Computed values

We ran HSE06+SOC on Hg0.0625Cd0.5Mg0.4375S0.125Se0.75Te0.125/In0.0625Ga0.9375As0.6875Sb0.3125 on GaAs0.375Sb0.625(110) (remark: this method failed a lab check: barrier for electrons) and found that its conduction-band offset (In0.0625Ga0.9375As0.6875Sb0.3125 minus Hg0.0625Cd0.5Mg0.4375S0.125Se0.75Te0.125) is -0.187 eV. We ran HSE06+SOC on a ZnCdTe (Zn content 87.5%)/AlGaSb (Al content 81.25%) heterostructure, (110) orientation, at the in-plane lattice constant of Al0.125Ga0.875Sb (remark: this method failed a lab check: barrier for electrons) and found that its conduction-band offset (Al0.8125Ga0.1875Sb minus Zn0.875Cd0.125Te) is 0.0270 eV. When a β-(Al0.25Ga0.75)2O3/β-(Al0.75In0.25)2O3 heterostructure, (001) orientation, at the in-plane lattice constant of β-AlGaO3 is calculated with a dielectric-dependent hybrid+SOC, the conduction-band offset (β-(Al0.75In0.25)2O3 minus β-(Al0.25Ga0.75)2O3) is 0.288 eV, the calculated bandgap of β-(Al0.25Ga0.75)2O3 is 5.659 eV and the calculated bandgap of β-(Al0.75In0.25)2O3 is 6.143 eV. When a Ge/In0.1875Ga0.8125As0.6875P0.3125 heterostructure, (110) orientation, at the in-plane lattice constant of Ge is calculated with HSE06+SOC (remark: this method failed a lab check: barrier for electrons), the conduction-band offset (In0.1875Ga0.8125As0.6875P0.3125 minus Ge) is 0.010 eV.